When ZrPtSi3 (zirconium platinum silicide) in P2/m is calculated with r²SCAN+rVV10 (remark: doubtful: it includes the strain energy of another functional's geometry), the ΔE_f is -0.7 eV/atom. We ran r²SCAN on La2Rh5B4 in Fmmm and found that its magnitude of e²qQ/h at the B site is 0.521 MHz and its B NQR frequency ν_NQR (highest line) is 0.280 MHz. We ran r²SCAN on Li4Ca3Si2N6 in C2/m (at 600 K) and found that its lattice component of thermal conductivity (κ_l) is 2.5 W/(m·K), its phonon thermal conductivity of the isotopically pure crystal is 2.5 W/(m·K), its phonon thermal conductivity κ_ph in grains of size 100 nm is 2.3 W/(m·K), its thermal diffusivity due to phonons is 0.73 mm²/s, its volumetric heat capacity at constant volume is 3.36 MJ/(m³ K) and its heat-capacity-weighted relative anharmonic linewidth (% of phonon frequency) is 5.1. When Ta3AsP2 in P-6m2 is calculated with r²SCAN, the cell volume per atom is 16 Å³/atom. We ran r²SCAN shifted to the HSE06 gap on SrSiP2 in C2/c and found that its calculated absorption onset relative to the band gap is 0.70 eV, its threshold energy for direct absorption of 10 per micrometer is 3.02 eV, its direct optical absorption coefficient α at λ = 589 nm is 0.42 per μm and its ideal PCE at 0.5 μm absorber thickness (direct transitions only) is 13.2 %. We ran r²SCAN on Ti6ZnSn in P-6m2 and found that its B_0 is 109 GPa. When BiTi2TaO8 (bismuth titanium tantalum oxide) in C2/m is calculated with r²SCAN shifted to the HSE06 gap, the refractive index at 589 nm for light polarized along b is 2.31, the refractive index n_a at 589 nm is 2.33 and the index of refraction at 589 nm for light polarized perpendicular to the ab-plane is 2.52. When ZnCoPu2O8 (zinc cobalt plutonium oxide) in Cmmm is calculated with r²SCAN+U, the VB1–VB2 splitting in the spin channel of the VBM is 0.13 eV. When As2Se3 in Pnma is calculated with r²SCAN+rVV10, the elastic shear modulus is 10.1 GPa, the Young's modulus E is 26.7 GPa, the Poisson's ratio (μ) is 0.32, the volumetric mass density is 5.15 g/cm3, the K is 21.3 GPa and the A^U is 8.0. Measurements on As2Se3 (amorphous) find a shear modulus of 7 GPa (solid-like (unrelaxed) modulus of the glass), a Poisson's ratio of 0.29 and a bulk modulus of 14.37 GPa (298 K, adiabatic). Measurements on As2Se3 (amorphous, glass) find a Young's modulus of 18.3 GPa and a density of 4.64 g/cm³. When intermetallic Nb4Ru5Zn in P4/mmm is calculated with r²SCAN, the absorptive part ε_2 of the interband dielectric function averaged from 800 to 2500 nm is 40. When a (112)-oriented surface of CaNiZnSi2 (calcium nickel zinc silicide) in I-4m2 (terminated by Si over CaNiZn) is calculated with r²SCAN, the surface energy is 1.2 J/m2. When a (20-1)-oriented surface of Y2Cr2C3 (yttrium chromium carbide) in C2/m is calculated with r²SCAN, the workfunction is 3.2 eV.